Calculated properties

Formula; Space group; Case; lab value; Theory; Remark; Result
TiGe3O8; C2/m; on the lattice of SnGe3O8; -; r2SCANh; -; theoretical smallest direct gap 3.226 eV
rubidium neodymium tetraphosphate; C2/c, #15; -; -; r2SCAN; -; elastic constant (C46) 7.8 GPa
PbInPuCl6; P-31c, #163; -; -; r2SCAN+rVV10; -; "sizes of spin moments (with spin-orbit coupling, Pu) 4.55 μB; net spin moment (with spin-orbit coupling) 4.86 μB per formula unit"
Cr2Sb3; C2/m, #12; -; -; r2SCAN; -; states at Fermi level with spin-orbit coupling 0.35 per eV per atom
Na2HgO2; I4/mmm; -; -; r2SCAN; -; "electron mass (in the ab plane) 0.47 m_e; electron mass (along c) 14 m_e"
C2/m CuAl(001) on Cmce Ba2PdF6(100); -; -; -; r2SCAN+rVV10 with HSE06 band edges; this method failed a lab check: a barrier's change between two metals on one substrate; "electron barrier 1.39 eV; hole barrier 2.63 eV"
TlY(AsO4)2; I-4m2, #119; -; -; r2SCAN; -; "hole mass (in the ab plane) 3.2 m_e; hole mass (along c) 5.6 m_e"
LaYMg2Au4; R-3m, #166; -; -; r2SCAN; -; "interband ε2 (0.5 eV) 58; interband ε2 (0.75 eV) 29; interband ε2 (1 eV) 22; interband ε2 (1.25 eV) 17; interband ε2 (1.5 eV) 18; interband ε2 (2 eV) 10"
NZP-type RbHf2(PO4)3; -; -; -; r2SCAN shifted to the HSE06 gap; -; "onset of direct absorption at 1 per μm 7.25 eV; theoretical onset above band gap 0.18 eV; onset of direct absorption at 10 per μm 7.37 eV; direct absorption at 589 nm 0.00 per μm; efficiency of an ideal solar cell 0.5 μm thick by direct absorption 0.0 %"
LaNi2In; R-3m, #166; -; -; SevenNet-l3i5 (machine-learned potential); -; lowest optical phonon at the zone centre (negative if imaginary) 78.74 cm⁻¹
K2MnBr6; P2_1/c, #14; -; -; r2SCAN+U+rVV10; -; mean electron effective mass 0.64 electron masses
C15 ZrMo2; Fd-3m, #227; -; bulk modulus = 200.4 GPa; EAM (force field); -; bulk modulus 227 GPa
Ba2Pd6CuSb; C2/m, #12; -; -; r2SCAN; -; "absorption of a small sphere in water (400 to 700 nm) 18 μm²/μm³; absorption of a small sphere in water (700 to 1350 nm) 5.7 μm²/μm³"
BiMg30MnO32; P4/mmm, #123; -; -; r2SCAN+U; -; "electrons per atom (filled shells, Bi 6s) 1.8; band centre from the valence band top (filled shells, Bi 6s) -11.45 eV; electrons per atom (filled shells, Bi 6p) 2.0; band centre from the valence band top (filled shells, Bi 6p) -6.31 eV; electrons per atom (filled shells, Mn 3d) 5.2; band centre from the valence band top (filled shells, Mn 3d) -5.72 eV"
Ni2RhCu3; P2_1/m, #11; -; -; r2SCAN; -; "electrons per atom (filled shells, Ni 3d) 8.9; band centre from the Fermi level (filled shells, Ni 3d) -1.86 eV; electrons per atom (filled shells, Rh 4d) 8.4; band centre from the Fermi level (filled shells, Rh 4d) -2.83 eV; electrons per atom (filled shells, Cu 3d) 9.8; band centre from the Fermi level (filled shells, Cu 3d) -2.90 eV"
Co2TiIn; Fm-3m; double counting: fixed, bands: pbesol, kelvin: 600; -; PBEsol+DMFT at 600 K with a fixed double counting; -; magnetic ions' share of the states at the poorer edge of the gap by DMFT, taken as 0 if there is no gap or a wide band sets it 0.00 %